cubic Laves phase HfCr2
functional: DFT-r2SCAN
unit cell volume (24 atoms): 376.8 Å³

PbFCl-type zirconium oxysulfide
functional: r²SCAN+D3(BJ)-ATM
cell volume V (6 atoms): 81.98 Å³
volume per atom: 13.66 Å³

cubic Laves phase HoRh2
functional: HSEsol
cell volume (24 atoms): 400.6 Å³

SrCa3Mn2O8 [P4mm]
functional: PBE+U
volume of the conventional unit cell: 171.5 Å³
number of formula units Z: 1

HfSiTe4 [Cmc21, No. 36]
functional: r²SCAN+rVV10
conventional cell volume: 696.2 Å³
number of formula units Z: 4
volume per atom: 29.01 Å³

Ho2CdGe2 (holmium cadmium germanide) [P4/mbm, No. 127]
functional: DFT-r2SCAN
volume of the unit cell: 218.1 Å³
number of formula units Z: 2

ZrTi2C3 (zirconium titanium carbide) [I4/mmm, No. 139]
functional: DFT-r2SCAN
volume of the unit cell: 134.7 Å³
number of formula units Z: 2

Au2BiSe (gold bismuth selenide) [R-3m, No. 166]
functional: vdW-DF3-opt2
unit-cell volume (hexagonal axes, Z = 3): 275.3 Å³

BaCuZnAl intermetallic [R3m, No. 160]
functional: DFT-HSE06
unit cell volume (hexagonal axes, Z = 3): 296.4 Å³

FeB-type titanium monosilicide
functional: MACE-MPA-0 (machine-learned potential)
volume of the conventional unit cell: 117.8 Å³
number of atoms in the cell: 8

Mg2La3Ga intermetallic [Cmmm, No. 65]
functional: PET-OMat-S (machine-learned potential)
volume of the conventional unit cell: 354.5 Å³
number of formula units Z: 2

RbTl2Bi intermetallic [Fm-3m, No. 225]
functional: LAK
volume of the conventional unit cell (Z = 4): 616.2 Å³

BaCo2O3 (barium cobalt oxide) [Imm2, No. 44]
functional: r²SCAN+U+rVV10
volume of the conventional unit cell (Z = 2): 172.6 Å³
volume per atom: 14.38 Å³

ZrFeCoSi [P4222]
functional: DFT-PBEsol
volume of the conventional unit cell: 205.3 Å³
number of atoms in the cell: 16
volume per atom: 12.83 Å³

SrHfPb2O6 (strontium hafnium lead oxide) [F-43m, No. 216]
functional: r²SCAN+rVV10
unit cell volume (Z = 4): 576.3 Å³

NaPSe3 [C2/m, No. 12]
functional: SevenNet-l3i5+D3(BJ) (machine-learned potential)
remark: doubtful: it relaxed to a cell whose proportions differ from the given one's by over 8%
conventional cell volume (20 atoms): 499.9 Å³

AlBNP [P3m1, No. 156]
functional: DFT-PBE
volume of the unit cell: 46.49 Å³
number of atoms in the cell: 4

fluorite-type lutetium dihydride
functional: DFT-r2SCAN
volume of the unit cell: 124.5 Å³
number of atoms in the cell: 12

UCoGe (uranium cobalt germanide) [P63/mmc, No. 194]
functional: DFT (LDA)
unit cell volume (6 atoms): 92.00 Å³

NaCl-type mercury sulfide
functional: DFT-PBE
volume of the conventional unit cell: 172.6 Å³
number of formula units Z: 4
volume per atom: 21.57 Å³

Cu3TaAs2I2 [Cc, No. 9]
functional: PET-OMat-S (machine-learned potential)
unit-cell volume (32 atoms): 812.8 Å³

Tl2AuInS4 (thallium gold indium sulfide) [I4/mcm, No. 140]
functional: HSEsol
unit cell volume: 790.7 Å³
number of formula units Z: 4
volume per atom: 24.71 Å³

AuCdAlTe3 (gold cadmium aluminum telluride) [Cm, No. 8]
functional: DFT-HSE06
unit cell volume: 381.5 Å³
number of atoms in the cell: 12
volume per atom: 31.79 Å³

Ba2Hf3Nb4O18 (barium hafnium niobium oxide) [P21/c, No. 14]
functional: DFT-r2SCAN
cell volume: 739.8 Å³
number of formula units Z: 2

TiAgNiGa intermetallic [F-43m, No. 216]
functional: DFT-r2SCAN
volume of the conventional unit cell (16 atoms): 230.5 Å³

strontium monogermanide [P21/m, No. 11]
functional: DFT-r2SCAN
unit cell volume: 115.1 Å³
number of atoms in the cell: 4
volume per atom: 28.78 Å³

KLiTa2O6 [R32]
functional: DFT-PBEsol
unit cell volume (hexagonal axes): 360.0 Å³
number of formula units Z: 3

AuAlS2 (gold aluminum sulfide) [I-42d, No. 122]
functional: DFT-r2SCAN
volume of the unit cell (Z = 4): 332.2 Å³

SrH4O2Br2 [C2/m, No. 12]
functional: DFT-PBEsol
unit cell volume: 373.7 Å³
number of formula units Z: 2

ordered In0.5Ga0.5S0.25Se0.75 [P3m1, No. 156]
functional: PBE+D3(BJ)
unit cell volume: 207.8 Å³
number of atoms in the cell: 8

Y4P2O3 [P-6m2, No. 187]
functional: DFT-PBEsol
volume of the unit cell (Z = 1): 159.9 Å³

Mn2FeSi (manganese iron silicide) [P4/mmm, No. 123]
functional: DFT-PBEsol
unit cell volume: 44.35 Å³
number of formula units Z: 1